Computed values

With DFT-PBE, we obtain for Au4GeSiSb4 in Amm2 a unit-cell volume of 492.2 Å³, a number of formula units Z of 2 and a volume per atom of 24.61 Å³. Calculations on Zn3GeO4 in R3m with r2SCAN+rVV10 yield a unit-cell volume (hexagonal axes, 24 atoms) of 289.5 Å³. With DFT-PBEsol, we obtain for Li2MnN2 in P-3m1 a unit-cell volume of 41.01 Å³ and a number of formula units Z of 1. Calculations on α-CsCl with LAK yield a unit-cell volume of 70.62 Å³ and a number of formula units Z of 1. Calculations on VReMoO8 in P3m1 with r2SCAN+rVV10 yield a unit-cell volume (11 atoms) of 161.1 Å³ and a volume per atom of 14.64 Å³. With DFT-HSE06, we obtain for AgCoSeS in Cm a unit-cell volume (24 atoms) of 446.7 Å³ and a volume per atom of 18.61 Å³. With DFT-PBEsol, we obtain for LaScO3 in P63/mmc a unit-cell volume (Z = 2) of 147.8 Å³. Calculations on Ta27Se8S4 in C2/m with DFT-r2SCAN yield a unit-cell volume of 1497 Å³ and a number of atoms in the cell of 78.